First-principles data

crystal  symmetry  method  result
Mg2Ti3O8  Pmn2_1, orthorhombic  r2SCANh  unit cell volume (Z = 2) 280.8 Å³
B1 RbI  -  PET-OMAD-S (machine-learned potential)  cell volume V 388.1 Å³; number of formula units Z 4; volume per atom 48.52 Å³
Mg2Hf5O12  P1, triclinic  DFT-r2SCAN  volume of the unit cell (Z = 1) 215.8 Å³
Li5BO4  Pmmn, orthorhombic  r2SCAN+rVV10  unit cell volume 157.4 Å³; number of atoms in the cell 20